Calculated properties

Q: What does r2SCAN give for Cu1 Ra1 S3 Yb1 (Cmcm, No. 63)?
A: The Cu–S nearest-neighbor distance is 2.32 Å, the Yb–S nearest-neighbor distance is 2.68 Å and the Ra–S nearest-neighbor distance is 3.26 Å.

Task: estimate the r2SCAN result for Ge1 H1 Ru1 Y1 (P4/nmm, No. 129).
Answer: Y–H nearest-neighbor distance 2.35 Å and Ru–Ge nearest-neighbor distance 2.44 Å

Q: What does r2SCAN give for Ca1 In5 O8 (F4̄3m, No. 216)?
A: The In–O nearest-neighbor distance is 2.18 Å and the Ca–O nearest-neighbor distance is 2.24 Å.

Q: What does r2SCAN+U give for SrMn4F12 (Im-3m)?
A: The Mn–F nearest-neighbor distance is 2.01 Å and the Sr–F nearest-neighbor distance is 2.68 Å.

Task: estimate the r2SCAN+rVV10 result for tin sesquioxide (C2/m, No. 12).
Answer: Sn–O nearest-neighbor distance 2.04 Å

Task: estimate the r2SCAN result for B3 Co7 Ho2 (P6/mmm, No. 191).
Answer: Co–B nearest-neighbor distance 2.04 Å, minimum Co–Co interatomic distance 2.41 Å and Ho–Co nearest-neighbor distance 2.86 Å

Q: What does r2SCAN give for TbPt2Ge2 (P4/nmm)?
A: The Pt–Ge nearest-neighbor distance is 2.42 Å and the Tb–Ge nearest-neighbor distance is 3.26 Å.

Task: estimate the r2SCAN result for N4 Ti4 V1 (I4/m, No. 87).
Answer: Ti–N nearest-neighbor distance 2.02 Å and V–N nearest-neighbor distance 2.10 Å

Q: What does r2SCAN+rVV10 give for Ba6 Br3 Cl1 Pt2 (C2/m, No. 12)?
A: The Ba–Pt nearest-neighbor distance is 2.98 Å, the Ba–Cl nearest-neighbor distance is 3.26 Å and the Ba–Br nearest-neighbor distance is 3.37 Å.

Task: estimate the r2SCAN+rVV10 result for Cl2 Ge1 I2 Rb2 (I4/mmm, No. 139).
Answer: Ge–Cl nearest-neighbor distance 2.62 Å, Ge–I nearest-neighbor distance 3.00 Å and Rb–Cl nearest-neighbor distance 3.48 Å

Q: What does r2SCAN give for La6 O1 Pd2 (P2₁/c, No. 14)?
A: The La–O nearest-neighbor distance is 2.57 Å and the La–Pd nearest-neighbor distance is 2.94 Å.

Task: estimate the r2SCAN+rVV10 result for YCmCl₆ (C2, No. 5).
Answer: Y–Cl nearest-neighbor distance 2.64 Å and Cm–Cl nearest-neighbor distance 2.71 Å